Simulation summary

[PBEsol] CrFe2ScN [P4/mmm] (remark: doubtful: the cell isn't fully relaxed; another spin order may be lower): magnetic moment per formula unit = 1.45 μB
[AM05] MgZn5Y4Mn2 [I4mm] (remark: another spin order may be lower): magnetic moment per formula unit = 6.57 μB
[r2SCAN] BaSr(O2)2 [C2/m]: magnetic moment per formula unit = 0.00 μB
[r2SCAN+rVV10] TlAs [C2/m]: magnetic moment per formula unit = 0.00 μB
[r2SCAN+U] Fr3NiCl5 [Cmcm]: magnetic moment per formula unit = 0.00 μB
[r2SCAN] Cd2GeSiP4 [I-4]: magnetic moment per formula unit = 0.00 μB
[r2SCAN] EuGaGe [P63/mmc]: magnetic moment per formula unit = 0.00 μB
[r2SCAN] Ti3PtAu2BN2 [P-3m1]: magnetic moment per formula unit = 0.00 μB
[r2SCAN] Ti2CSb2 [P-3m1]: magnetic moment per formula unit = 0.00 μB
[PBEsol+SOC] MgTb [Pm-3m] (remark: other calculations of this phase find no net moment): magnetic moment per formula unit = 6.10 μB
[PBE] MnCoB [Fmmm]: magnetic moment per formula unit = 2.11 μB
[r2SCAN] BaAl2Ge2 [P-3m1]: magnetic moment per formula unit = 0.00 μB
[HSE06+D3] LiAgAl2Te4 [I-4]: magnetic moment per formula unit = 0.00 μB
[r2SCAN+U] Sr3WO6 [I41/a]: magnetic moment per formula unit = 0.00 μB
[r2SCAN+D4] AgHgSI [Pmma]: magnetic moment per formula unit = 0.00 μB
[r2SCAN] Ca7Sn3O2 [Cmmm]: magnetic moment per formula unit = 0.00 μB